Computed values

Ga5As3Se3 (Pmm2, no. 25), Se-on-Ga antisite defect, Wyckoff position 2h (0.5, 0.17, 0.5), at the chemical potential limit most favourable to the defect by r²SCAN+rVV10 with HSE06 band edges -> defect formation enthalpy with the Fermi energy at midgap 2.65 eV